Crystal  Symmetry  Functional  Result
intermetallic TaTiCo3Cu  R3m  PET-OMat-S (machine-learned potential)  unit cell volume (hexagonal axes) 228.8 Å³; number of formula units Z 3
W3SSe5  Cm  r²SCAN+rVV10  conventional cell volume (Z = 2) 372.3 Å³
rubidium strontium antimonide RbSrSb  P4/nmm  r²SCAN+rVV10  unit cell volume 270.0 Å³; number of formula units Z 2; volume per atom 45.00 Å³
calcium zinc mercury arsenide Ca4Zn3HgAs4  P1  SOGGA11  volume of the unit cell 300.2 Å³; number of formula units Z 1
silver cadmium thallium selenide AgCd2TlSe4  I-42m  OFR2  unit cell volume (Z = 2) 454.5 Å³; volume per atom 28.40 Å³
VTc(SO4)3  R3  DFT-r2SCAN  unit cell volume (hexagonal axes) 1341 Å³; number of atoms in the cell 102
YZr3  P63/mmc  DFT-r2SCAN  unit cell volume (8 atoms) 202.7 Å³
intermetallic Mn2NiMg3  P4/mmm  DFT-PBEsol  volume of the unit cell (6 atoms) 91.94 Å³